First-principles data

Task: estimate the rev-vdW-DF2 result for InO3Sc in #31 (remark: doubtful: it includes the strain energy of another functional's geometry).
Answer: mixing energy relative to Sc2O3 and In2O3 in the Pnma structure 24.33 meV per atom